DFT results

layered perovskite Sr2RuO4 in I4/mmm
functional: HSE
calculated band-gap energy: 0.0 eV

Co2Rh3Ir3 in Immm
functional: r²SCAN
plasma frequency: 6.31 eV
RMS Fermi velocity: 4.60 ×10⁵ m/s
resistivity–mean free path product (ρλ): 6.29 ×10⁻¹⁶ Ω m²
lowest free-carrier plasma energy: 5.71 eV
largest principal plasma frequency: 6.67 eV
ρ × λ (best axis): 5.70 ×10⁻¹⁶ Ω m²

C28H28N4O2S2 in P-1, No. 2
functional: r2SCAN+rVV10
elastic shear modulus: 4.2 GPa
elastic modulus: 11.4 GPa
Poisson ratio: 0.35
ρ_calc: 1.40 g/cm3
inverse volume compressibility: 11.1 GPa
universal anisotropy index A^U: 5.7

K2AuAsS4 in P21/m
functional: r2SCAN+rVV10 shifted to the HSE06 gap
refractive index in the long-wavelength limit: 2.22
optical permittivity ε_opt: 4.91
refractive index at 589 nm: 2.44
static electronic birefringence: 0.180
birefringence at 589 nm: 0.504
absorption threshold for vertical transitions at α = 1 μm⁻¹: 2.11 eV